Simulation summary

Calculations on chalcopyrite copper aluminum selenide with DD-r²SCANH with spin-orbit coupling yield a bandgap difference (lowest direct − fundamental, DD-r2SCANH) of 0.00 eV. Calculations on BaCuLuSe<sub>3</sub> (No. 63) with DD-r²SCANH with spin-orbit coupling yield a bandgap difference (lowest direct − fundamental, DD-r2SCANH) of 0.29 eV.